{"formula": "Mn2VS3", "sg": "R-3c", "xc": "r2SCAN+rVV10", "cell volume V (hexagonal axes, Z = 6) [Å³]": 590.0}
{"formula": "Mo3Te3I", "sg": "R-3", "xc": "r2SCAN+D4", "cell volume V (hexagonal axes, 42 atoms) [Å³]": 1115}
{"formula": "TiCuGa2", "sg": "C2/m", "xc": "SOGGA11", "cell volume V (Z = 2) [Å³]": 123.1, "volume per atom [Å³]": 15.38}
{"formula": "rock-salt gallium nitride", "sg": "Fm-3m", "xc": "r2SCAN+D4", "cell volume V (Z = 4) [Å³]": 74.53}